DFT results

The 99Ru Mössbauer spectrum of AgRuO4F in C2/m was studied in r²SCAN, where its isomer shift against Ru metal (Ru) equals 0.84 mm/s, its quadrupole coupling (Ru) equals -0.38 mm/s, its field gradient Vzz (Ru) equals -4.89 ×10²¹ V/m² and its field gradient's asymmetry (Ru) equals 0.02.
Fe₄WV₅ in P4/mmm, No. 123 was studied in TM (remark: doubtful), where its magnetic moment equals 0.26 μB/atom.
V₄Cu₃S₈ in Cm, No. 8 was studied in r²SCAN, where its bulk modulus equals 85 GPa.
Within r2SCAN+rVV10, tetragonal WSi₂(001) on rhombohedral RbPrSe₂(101̄4) is found to have a shortest distance across of 2.47 Å and an interface dipole of 1.40 eV.